Calculated properties

At the r²SCAN+rVV10 level, TlCd2InBr6 (C2/c) shows a band center ε_5s − E<sub>VBM</sub> of occupied In states of -2.35 eV, an In 5p PDOS per atom integrated over occupied states of 0.9, a Br 4p PDOS per atom integrated over occupied states of 5.5 and a band center ε_4p − E<sub>VBM</sub> of occupied Br states of -2.43 eV.
At the r²SCAN+rVV10 level, YHgTe2 (P-1) shows a band center ε_5p − E<sub>VBM</sub> of occupied Te states of -2.07 eV.
At the r2SCAN meta-GGA level, SrGdAgS<sub>3</sub> (#12) shows a band center ε_3p − E<sub>VBM</sub> of occupied S states of -2.61 eV.
At the r²SCAN+U+rVV10 level, NaPbMnBr5 (C2/c) shows a band center ε_4p − E<sub>VBM</sub> of occupied Br states of -1.86 eV.
According to r2SCAN meta-GGA, PaSbH<sub>2</sub> (#166) has a band center ε_5p − E<sub>VBM</sub> of occupied Sb states of -1.78 eV, a H 1s PDOS per atom integrated over occupied states of 0.9 and a band center ε_1s − E<sub>VBM</sub> of occupied H states of -4.65 eV.
At the r²SCAN+rVV10 level, Cs<sub>2</sub>LaInBr<sub>6</sub> (#14) shows a band center ε_5s − E<sub>VBM</sub> of occupied In states of -2.27 eV, an In 5p PDOS per atom integrated over occupied states of 0.9, a Br 4p PDOS per atom integrated over occupied states of 5.5 and a band center ε_4p − E<sub>VBM</sub> of occupied Br states of -2.24 eV.
At the r²SCAN+rVV10 level, BaAg2ThBr8 (P-1) shows a band center ε_5f − E<sub>VBM</sub> of occupied Th states of -1.95 eV, a Br 4p PDOS per atom integrated over occupied states of 5.4 and a band center ε_4p − E<sub>VBM</sub> of occupied Br states of -2.36 eV.
According to r²SCAN+rVV10, NaAgSn<sub>2</sub>Cl<sub>6</sub> (#146) has a band center ε_3p − E<sub>VBM</sub> of occupied Cl states of -2.50 eV.
At the r²SCAN+rVV10 level, Cs<sub>4</sub>GeSe<sub>4</sub> (#137) shows a band center ε_4p − E<sub>VBM</sub> of occupied Se states of -1.05 eV.
According to r2SCAN meta-GGA, CdGaAsS (#160) has a band center ε_4s − E<sub>VBM</sub> of occupied As states of -10.53 eV, an As 4p PDOS per atom integrated over occupied states of 3.9, a band center ε_4p − E<sub>VBM</sub> of occupied As states of -2.34 eV, a S 3p PDOS per atom integrated over occupied states of 5.0 and a band center ε_3p − E<sub>VBM</sub> of occupied S states of -3.00 eV.
According to r2SCAN meta-GGA, BaLa<sub>2</sub>ZnS<sub>5</sub> (#140) has a band center ε_3d − E<sub>VBM</sub> of occupied Zn states of -6.39 eV, a S 3p PDOS per atom integrated over occupied states of 5.0 and a band center ε_3p − E<sub>VBM</sub> of occupied S states of -1.97 eV.
According to r²SCAN+rVV10, K<sub>2</sub>CeMgTe<sub>4</sub> (#10) has a band center ε_5s − E<sub>VBM</sub> of occupied Te states of -9.78 eV, a Te 5p PDOS per atom integrated over occupied states of 4.9 and a band center ε_5p − E<sub>VBM</sub> of occupied Te states of -1.32 eV.
According to r²SCAN+rVV10, TlLaI (#166) has a band center ε_4f − E<sub>VBM</sub> of occupied La states of -1.84 eV, an I 5p PDOS per atom integrated over occupied states of 5.2 and a band center ε_5p − E<sub>VBM</sub> of occupied I states of -3.99 eV.
According to r²SCAN+rVV10, Rb<sub>4</sub>La<sub>3</sub>SbS<sub>8</sub> (#166) has a band center ε_5s − E<sub>VBM</sub> of occupied Sb states of -7.53 eV, a Sb 5p PDOS per atom integrated over occupied states of 2.2, a S 3p PDOS per atom integrated over occupied states of 4.9 and a band center ε_3p − E<sub>VBM</sub> of occupied S states of -1.60 eV.
According to r²SCAN+U, PuBrCl<sub>2</sub> (#9) has a band center ε_3p − E<sub>VBM</sub> of occupied Cl states of -2.78 eV.
At the r2SCAN meta-GGA level, tetragonal AgInS<sub>2</sub> shows a band center ε_3p − E<sub>VBM</sub> of occupied S states of -2.96 eV.